tetragonal NbZrCN (P4/mmm, No. 123) | r2SCAN | entropy at 298.15 K: 75.36 J/(mol K)
YScP2 (R-3m) | r2SCAN | entropy at 298.15 K: 103.04 J/(mol K)
tetragonal Al₂CS (P4̄m2, No. 115) | PBEsol | entropy at 298.15 K: 65.76 J/(mol K)
rhombohedral strontium nitride fluoride (Sr2NF) (R3̄m, No. 166) | r2SCAN | entropy at 298.15 K: 122.04 J/(mol K)
tetragonal VY₂PO₈ (I4̄m2, No. 119) | PBEsol | entropy at 298.15 K: 210.8 J/(mol K) | long-wavelength refractive index (mean over directions): 1.961 | birefringence (extraordinary less ordinary index): 0.179
AuAg (P-6m2) | PBEsol | entropy at 298.15 K: 89.28 J/(mol K)
tetragonal SnZr₂ (I4/mmm, No. 139) | PET-OMAD-S (machine-learned potential) | entropy at 298.15 K: 108.27 J/(mol K)
rhombohedral SnCaSe₂ (R3̄m, No. 166) | r2SCAN | entropy at 298.15 K: 169.88 J/(mol K)
Na3As-type sodium antimonide (Na3Sb) | PET-OMAD-S (machine-learned potential) | entropy at 298.15 K: 169.88 J/(mol K); vs observed: standard entropy = 176.2 J/(mol K) (298 K)
tetragonal BVO₄ (I4₁/amd, No. 141) | PBEsol | entropy at 298.15 K: 61.86 J/(mol K)
rhombohedral B₂PSb (R3m, No. 160) | PBEsol | entropy at 298.15 K: 61.92 J/(mol K)
tetragonal Al₂Ru (I4/mmm, No. 139) | r2SCAN | entropy at 298.15 K: 64.08 J/(mol K)